HSE06 hybrid DFT predicts that Zn<sub>6</sub>Se<sub>5</sub>S (P31m) (remark: doubtful: it includes the strain energy of another functional's geometry) has an energy of mixing from ZnS and ZnSe in the P63mc structure of 3.275 meV/atom.